crystal, space group, theory, remark, result
orthorhombic ordered Mg0.25Cd0.75S0.5Te0.5, "Amm2, orthorhombic", r²SCAN+D4, -, cell volume (16 atoms) 465.5 Å³; volume per atom 29.10 Å³
tetragonal Cu3Sn, "I4/mmm, tetragonal", vdW-DF-C09, -, cell volume (8 atoms) 112.4 Å³
LuVBi2, P4/nmm, r²SCAN+rVV10, -, cell volume 233.8 Å³; number of atoms in the cell 8
rhombohedral AlB, "R-3m, rhombohedral", r²SCAN, -, "cell volume (hexagonal axes, 12 atoms) 155.2 Å³"
tetragonal LaZnSn2, "P4/nmm, tetragonal", r²SCAN, -, cell volume (Z = 2) 208.0 Å³; volume per atom 26.00 Å³
orthorhombic CrNiIrPt, "Pmmm, orthorhombic", HSE, doubtful, cell volume 54.81 Å³; number of formula units Z 1; volume per atom 13.70 Å³
triclinic Yb2CuGe4O12, "P-1, triclinic", r²SCAN+U, -, cell volume 246.0 Å³; number of formula units Z 1
monoclinic ordered LaAl0.5Ga0.5O3, "C2/m, monoclinic", PBE+D3, -, cell volume 230.8 Å³; number of atoms in the cell 20
Ga2AlP3, P3m1, PET-OMat-S (machine-learned potential), -, cell volume 125.2 Å³; number of formula units Z 1
rock-salt AgCl, -, revPBE, -, cell volume (8 atoms) 187.4 Å³
cubic Mo5Re24, "I-43m, cubic", r²SCAN, -, cell volume (Z = 2) 878.7 Å³; volume per atom 15.15 Å³
orthorhombic TiSiO4, "Pmc21, orthorhombic", rigid-ion Morse (force field), -, cell volume 228.5 Å³; number of formula units Z 2; volume per atom 19.04 Å³
TiPdTe4, P-3m1, rSCAN, -, cell volume 165.7 Å³; number of atoms in the cell 6
tetragonal Ba2Ga3Al4Ge, "P-4m2, tetragonal", PET-MAD-S 1.6 (machine-learned potential), -, cell volume 227.5 Å³; number of atoms in the cell 10; volume per atom 22.75 Å³
orthorhombic Ba2CoF6, "Cmce, orthorhombic", r²SCAN, -, cell volume (Z = 4) 542.2 Å³
orthorhombic RbGaSnTe3, "Cmcm, orthorhombic", r²SCAN+rVV10, -, cell volume 835.9 Å³; number of atoms in the cell 24; volume per atom 34.83 Å³
monoclinic ordered Sr0.5Ca0.5SiN2, "Pc, monoclinic", r²SCAN, -, cell volume 211.0 Å³; number of atoms in the cell 16; volume per atom 13.19 Å³
monoclinic PtGe11O24, "C2/c, monoclinic", r²SCANh, -, cell volume 1319 Å³; number of atoms in the cell 144; volume per atom 9.160 Å³
cubic Rb3Sb, -, r²SCAN+rVV10, -, cell volume 668.6 Å³; number of formula units Z 4
rhombohedral Ra2LaSbO6, "R-3, rhombohedral", PET-MAD-S 1.6 (machine-learned potential), -, cell volume (hexagonal axes) 504.3 Å³; number of formula units Z 3
monoclinic La2AgIn2, "C2/m, monoclinic", r²SCAN, -, cell volume (Z = 4) 582.4 Å³; volume per atom 29.12 Å³
hexagonal ordered Mo0.5W0.5STe, "P-6m2, hexagonal", optB88-vdW, -, cell volume (6 atoms) 134.1 Å³
tetragonal Tb5Au2Bi, "I4/mcm, tetragonal", r²SCAN, -, cell volume (32 atoms) 867.5 Å³
orthorhombic MgCoO2, "Pmc21, orthorhombic", rigid-ion Morse (force field), -, cell volume 96.19 Å³; number of formula units Z 2